compound & space group & system & theory & result \\
\hline
Cs$_2$SnS$_2$O$_8$ & R-3m, No. 166 & - & GGA-PBEsol & lowest optical phonon frequency at Γ (imaginary shown as negative) -29.91 cm-1; mean clamped-ion dielectric constant 3.219; static refractive index n(0) averaged over directions 1.794; extraordinary minus ordinary refractive index -0.103 \\
BaAg2S2 & I41/amd & - & GGA-PBEsol & lowest optical phonon frequency at Γ (imaginary shown as negative) 17.66 cm-1 \\
SrMgSb & I4/mmm, No. 139 & at 8 GPa & SOGGA & lowest optical phonon frequency at Γ (imaginary shown as negative) 72.34 cm-1 \\
Y$_2$In$_2$S & R-3m, No. 166 & - & HSE & lowest optical phonon frequency at Γ (imaginary shown as negative) 46.23 cm-1 \\